Task: estimate the r2SCAN+rVV10 shifted to the HSE06 gap result for C10H12O3 (P-1, no. 2).
Answer: refractive index at long wavelengths 1.72, electronic permittivity 2.96, refractive index at 589 nm 1.76, birefringence at long wavelengths 0.306, birefringence at 589 nm 0.338 and Abbe number 28

Q: What does r2SCAN+U shifted to the HSE06 gap give for CaNi2O4 (Pbcm)?
A: The refractive index at long wavelengths is 2.72, the electronic permittivity is 7.37, the refractive index at 589 nm is 3.31, the birefringence at long wavelengths is 0.142, the birefringence at 589 nm is 0.845 and the onset of direct absorption at 1 per μm is 1.77 eV.

Task: estimate the r2SCAN shifted to the HSE06 gap result for minrecordite (CaZn(CO3)2).
Answer: refractive index at long wavelengths 1.68, electronic permittivity 2.84, refractive index at 589 nm 1.70, birefringence at long wavelengths 0.181, birefringence at 589 nm 0.190 and Abbe number 63
In experiments on CaZn(CO3)2 (R-3), the refractive index is 1.55 (minrecordite, at 589 nm, along c).

Q: What does r2SCAN+rVV10 shifted to the HSE06 gap give for ordered GeTe0.75Se0.25 (R3m, no. 160)?
A: The refractive index at long wavelengths is 5.83, the electronic permittivity is 34.0, the refractive index at 589 nm is 4.81, the birefringence at long wavelengths is 0.471, the birefringence at 589 nm is 0.502 and the onset of direct absorption at 1 per μm is 0.57 eV.